{"formula": "Zr3TaC2", "sg": "P-3m1, trigonal", "xc": "HSE06", "electronic DOS in a window of about ±0.4 eV centered on the Fermi energy [states/eV per atom]": 0.554}
{"formula": "Au5Cu6Zn", "sg": "Immm, orthorhombic", "xc": "r²SCAN+D4", "electronic DOS in a window of about ±0.4 eV centered on the Fermi energy [states/eV per atom]": 0.279}
{"formula": "Mo3Si4", "sg": "I4/mmm, tetragonal", "case": "neutral Si antisite on the Mo site (Si(Mo)) (14-fold site), 35-atom cell", "xc": "r2SCAN", "electronic DOS in a window of about ±0.4 eV centered on the Fermi energy [states/eV per atom]": 0.249}
{"formula": "MnCr", "sg": "P4/mmm, tetragonal", "case": "3 + 3 superlattice", "xc": "PBEsol", "electronic DOS in a window of about ±0.4 eV centered on the Fermi energy [states/eV per atom]": 1.305, "spin polarization near the Fermi level [%]": 31.11, "max. atomic spin moment ms [μB]": 1.679}
{"formula": "LaN", "sg": "Fddd, orthorhombic", "case": "on the lattice of LaO", "xc": "r2SCAN", "electronic DOS in a window of about ±0.4 eV centered on the Fermi energy [states/eV per atom]": 0.299}
{"formula": "InGaAs2", "sg": "P4/mmm, tetragonal", "xc": "OFR2", "electronic DOS in a window of about ±0.4 eV centered on the Fermi energy [states/eV per atom]": 0.553}
{"formula": "SrScPt2In", "sg": "I-4m2, tetragonal", "case": "neutral C interstitial (C(i)), 25-atom cell", "xc": "r2SCAN", "electronic DOS in a window of about ±0.4 eV centered on the Fermi energy [states/eV per atom]": 0.524}
{"formula": "PrMo2Si2C", "sg": "P4/mmm", "xc": "r2SCAN", "electronic DOS in a window of about ±0.4 eV centered on the Fermi energy [states/eV per atom]": 0.489}